Computed values

Calculations on hcp Ag (space group P63/mmc) (started as hcp) with PET-MAD-S 1.6 (machine-learned potential) yield an energy relative to fcc of 7.80 meV atom⁻¹.

With MEAM (force field), we obtain for hexagonal close-packed calcium (relaxed from hcp) an energy relative to fcc of 5.02 meV atom⁻¹.

With EAM (force field), we obtain for hcp lead (space group P6₃/mmc) an energy relative to fcc of 1.04 meV atom⁻¹.